Cu₃Al co-doped with Au (7 of 18 Cu sites) and Zn (3 of 6 Al sites); r²SCAN; relative volume change upon formation from the pure elements -2.29 %; ΔfH -0.186 eV/atom; decomposition energy (compound minus competing phases) -0.010 eV/atom
CoSb; r²SCAN; relative volume change upon formation from the pure elements -17.4 %; ΔfH -8.00 kJ/mol; decomposition energy (compound minus competing phases) 11.2 kJ/mol; Young's modulus E 147 GPa; bulk modulus (K) 100 GPa; polycrystalline shear modulus 59 GPa
Pt-substituted FeSn (5 of 12 Fe sites); r²SCAN (remark: it fails the test of stability); relative volume change upon formation from the pure elements -3.85 %; ΔfH -0.150 eV/atom; decomposition energy (compound minus competing phases) 0.18 eV/atom
Pb-substituted Cu₉Al₄ (8 of 16 Al sites); r²SCAN (remark: it fails the test of stability); relative volume change upon formation from the pure elements -3.60 %; ΔfH 0.0194 eV/atom; decomposition energy (compound minus competing phases) 0.15 eV/atom
CuGa₂ co-doped with Pt (1 of 7 Cu sites) and In (3 of 14 Ga sites); r²SCAN; relative volume change upon formation from the pure elements -7.34 %; ΔfH -0.117 eV/atom; decomposition energy (compound minus competing phases) 0.035 eV/atom
Ni-substituted FeSb₂ (4 of 8 Fe sites); r²SCAN; relative volume change upon formation from the pure elements -16.32 %; ΔfH -0.0509 eV/atom; decomposition energy (compound minus competing phases) 0.0466 eV/atom
Au₅Sn co-doped with Pt (4 of 20 Au sites) and Pb (1 of 4 Sn sites); r²SCAN (remark: it fails the test of stability); relative volume change upon formation from the pure elements -3.13 %; ΔfH -0.0531 eV/atom; decomposition energy (compound minus competing phases) 0.1398 eV/atom